Calculated properties

compound; functional; result
Cu₃TaSe₄(110)/InBr(110) junction; r²SCAN+rVV10 with HSE06 band edges; valence offset (film less substrate) -0.88 eV
NaCl(100)/AgGaTe₂(103) junction, fit 2; r²SCAN+rVV10 with HSE06 band edges; "valence offset (film less substrate) -2.79 eV; conduction offset (film less substrate) 2.83 eV"